Simulation summary

Formula; Space group; Functional; Result
FeRh8Pt2; C2/m; DFT (r2SCAN); "elastic constant (C11) 457 GPa; elastic constant (C12) 200 GPa; elastic constant (C13) 141 GPa; elastic constant (C22) 395 GPa; elastic constant (C23) 205 GPa; elastic constant (C33) 453 GPa"
NbCaF7; P21/m, #11; DFT (r2SCAN); "elastic constant (C11) 109 GPa; elastic constant (C12) 42.3 GPa; elastic constant (C13) 37.0 GPa; elastic constant (C22) 92.3 GPa; elastic constant (C23) 60.7 GPa; elastic constant (C33) 105 GPa"
Au6MgBa2Si; R-3m, #166; DFT (r2SCAN); "elastic constant (C11) 109 GPa; elastic constant (C12) 54.4 GPa; elastic constant (C13) 51.0 GPa; elastic constant (C33) 82.3 GPa; elastic constant (C44) 16.1 GPa; elastic constant (C14) -5.9 GPa"
Rh4NiSi2; R-3m, #166; DFT (r2SCAN); "elastic constant (C11) 356 GPa; elastic constant (C12) 178 GPa; elastic constant (C13) 159 GPa; elastic constant (C33) 363 GPa; elastic constant (C44) 102 GPa; elastic constant (C14) 9.6 GPa"